First-principles data

Formula & Space group & System & Functional & Remark & Result & observed \\
\hline
RbNaBr2 & P4/nmm & - & PBEsol & - & average electronic part of the relative permittivity 2.585; n$_∞$ (orientational average) 1.608; birefringence (n$_e$ − n$_o$) -0.007 & - \\
Sn$_2$Al$_2$GaRhSc$_3$ & Amm2 & - & r2SCAN & - & worst-axis ρ$_{0λ}$ 30.3 ×10⁻¹⁶ Ω m² & - \\
ZrHfSeS$_5$ & Pm & - & r²SCAN+rVV10 & - & ΔE$_{hull}$ 10 meV per atom; energy of cohesion 5.23 eV per atom; crystallographic density D$_x$ 4.96 g/cm3; spin-orbit-corrected formation energy per atom -1.385 eV per atom & - \\
bismuth platinum telluride BiPt$_2$Te$_2$ & P6$_3$/mmc & - & r²SCAN+rVV10 & - & hyperbolic spectral bandwidth Δ(ħω) 0.00 eV; interband ε$_2$ averaged over 800–2500 nm 52 & - \\
calcium titanium oxide CaTi$_2$O$_4$ & Pnma & - & r2SCAN & - & magnetic transition temperature (MFA) 364 K; paramagnetic Curie temperature θ$_p$ -175 K; speed of the fastest magnons 85 km/s & - \\
UN & Fm-3m & - & PET-OMATPES (a learned potential that was trained on r²SCAN), at its own relaxed structure and not DFT's & - & enthalpy of formation -1.54 eV per atom & formation enthalpy -294.6 kJ/mol (298 K) \\
rubidium gold chloride RbAuCl$_2$ & R$\bar{3}$m & - & r²SCAN+rVV10 & - & absolute value of eQV_zz/h at the chlorine nucleus 33.7 MHz; highest NQR transition frequency for Cl 16.8 MHz & - \\
Ca$_3$MgAu$_2$ intermetallic & Immm & - & r2SCAN & - & real relative permittivity (n² − k²) at 633 nm -10; ε″(633 nm) 13 & - \\
Ba2CaTaO6 & C2/m & -1% biaxial strain in the (001) plane & MS1 & - & mean density of states in a window of roughly ±0.2 eV centred on E$_F$ 0.936 states/eV per atom; strain energy E$_s$ 1.755 meV per atom; mean in-plane normal stress in the tension-positive convention -1.674 GPa & - \\
Lu2HfO5 & C2/c & - & AM05 & - & calculated bandgap 4.48 eV & - \\
Be3WN4 & Pmn21 & - & r2SCAN & - & average Bader volume per Be atom 1.6 Å^3; average Bader volume per W atom 10.6 Å^3; average Bader volume per N atom 14.0 Å^3 & - \\
sodium iodide NaI & Fm$\bar{3}$m & - & AM05 & - & frequency of the q = 0 transverse optical mode 103 cm-1 & zone-centre TO phonon 117 cm⁻¹ (infrared reflectivity oscillator fit) \\
SrK$_2$Br$_2$Cl$_2$ & C2/m & - & r²SCAN+rVV10 & - & closest Sr–Cl contact distance 2.88 Å; closest Sr–Br contact distance 2.98 Å; closest K–Cl contact distance 3.20 Å & - \\
Ca$_7$LiGe$_3$H$_3$ & Pnma & $\mathrm{V_{H}}$ center, site 4c at 0.25 0.25 0.04 & HSE06 & - & charge-state transition level (1+/0) referenced to the VBM 0.54 eV; donor ionization energy (1+/0) 0.70 eV; acceptor ionization energy (0/1−) 1.16 eV; charge-state transition level (0/1−) under the CBM 0.08 eV & - \\
NbW2AgAl5 & C2 & -1% biaxial strain in the (100) plane & PBEsol+DMFT & - & largest persistent d-electron local moment in the paramagnet 0.136 μ_B; max. instantaneous d moment 1.742 μ_B; quasiparticle mass renormalisation 1.038 & - \\
Zn$_3$HgSe$_2$Te$_2$ & R3m & - & AK13 & - & electron effective mass m* 0.15 mₑ & - \\
2H-MoSeS & P6$_3$mc & $\mathrm{Ho_{Mo}}$ center & r²SCAN+rVV10 with HSE06 band edges & further charges may be stable & no-phonon line energy for electron trapping by the defect in charge state 0 1.08 eV; lattice relaxation energy for electron capture by the 0 charge state 0.03 eV; emission peak energy for radiative electron capture in charge state 0 1.04 eV; full width at half maximum of the emission band at 300 K for electron capture at charge 0 0.10 eV & - \\
Te$_2$O$_5$ & P2$_1$ & $\mathrm{V_{O}}$ center, site 2a at 0.17 0.58 0.79 & HSE06 & further charges may be stable & charge-state transition level (2+/0) referenced to the VBM 1.34 eV; charge-state transition level (2+/0) under the CBM 1.83 eV; acceptor ionization energy (0/1−) 2.30 eV; charge-state transition level (0/1−) under the CBM 0.86 eV; charge-state transition level (1−/2−) referenced to the VBM 3.15 eV; charge-state transition level (1−/2−) under the CBM 0.02 eV & - \\
BaCaZn2 & P4/mmm & - & r2SCAN & - & barium 5d density of states at the Fermi energy per eV per barium atom 0.95; calcium 3d density of states at the Fermi energy per eV per calcium atom 0.75; zinc 3d density of states at the Fermi energy per eV per zinc atom 0.005 & - \\
Zn$_3$SiGe$_2$C$_3$S$_3$ & P31m & P31m order with 33% unlike pairs & r2SCAN & - & enthalpy of formation -0.13 eV per atom & - \\
Ba3TiSn2O9 & P-3m1 & electrons & HSE06 + spin-orbit coupling & - & peak thermoelectric power factor per relaxation time at 300 K for a thermopower magnitude of 100 μV/K or more 2.4 ×10¹⁰ W/(m K² s); peak thermoelectric power factor per relaxation time at 600 K for a thermopower magnitude of 100 μV/K or more 6.2 ×10¹⁰ W/(m K² s) & - \\
La$_6$Zn$_5$Sn intermetallic & Cmmm & - & r2SCAN & - & average net Bader charge per La atom 1.16 e; average net Bader charge per Zn atom -1.07 e; average net Bader charge per Sn atom -1.59 e & - \\
Y$_3$Mg$_3$Ag$_2$Al intermetallic & P$\bar{6}$2m & - & r2SCAN & - & enthalpy of formation -0.28 eV per atom & - \\
Pd$_2$NiAl intermetallic & Fmmm & - & r2SCAN & - & cell volume per atom 13.3 Å3/atom & - \\
scandium platinum antimonide Sc$_6$PtSb$_2$ & P$\bar{6}$2m & - & r2SCAN & - & bulk modulus B$_0$ 82 GPa & - \\
Au & Fm-3m & Ta migration by the vacancy mechanism, fcc, on Au's site, paired with a vacancy of Au & r2SCAN & - & 3D migration barrier 1.71 eV; energy at the top of the highest solute-atom jump 1.71 eV; E$_a$ for diffusion 2.04 eV; E$_{form}$(vacancy) 0.46 eV; E$_b$ (solute–vacancy, positive = attractive) 0.13 eV & - \\
MoNi2Rh & I-4m2 & - & r2SCAN & - & ω$_p$ 4.84 eV; square root of the mean-square Fermi velocity 3.79 ×10⁵ m/s; bulk resistivity × electron mean free path 8.46 ×10⁻¹⁶ Ω m²; smallest intraband plasma frequency 4.23 eV; maximum plasma frequency 5.12 eV; ρλ product along the best axis 7.70 ×10⁻¹⁶ Ω m² & - \\
CrK$_2$OF$_5$ & Cmcm & - & r²SCAN+U & - & largest sphere-integrated spin magnetisation 0.90 μ_B & - \\
TiPt$_2$Zn$_2$ intermetallic & Cmmm & - & r2SCAN & - & Ti 3d electron count per atom (filled states) 2.9; centroid of the occupied Ti 3d PDOS (E$_F$ = 0) -2.23 eV; Pt 5d electron count per atom (filled states) 9.1; centroid of the occupied Pt 5d PDOS (E$_F$ = 0) -3.85 eV; Zn 3d electron count per atom (filled states) 10; centroid of the occupied Zn 3d PDOS (E$_F$ = 0) -7.84 eV & - \\
Hf$_2$Ni$_6$Pt intermetallic & C2/m & - & r2SCAN & - & magnetic moment 0.00 μB/atom & - \\
perovskite NaSbO3 & Pnma & at 600 K & r2SCAN & - & wavenumber below which vibrational modes carry 50% of the heat current 89 cm-1; wavenumber below which vibrational modes carry 90% of the heat current 319 cm-1 & - \\
Rb3ReO4 & Imm2 & on the lattice of Cs3ReO4 & r2SCAN & - & harmonic average of the effective mass of holes over crystal directions 3.521 mₑ & - \\